First-principles data

DFT-r2SCAN predicts that Mg₃Ni₂Sn₂ (R3̄m, no. 166) has a volume of 17.7 Å³/atom.
DFT-r2SCAN predicts that ScFe4P2 (P42/mnm) has a volume of 13.1 Å³/atom.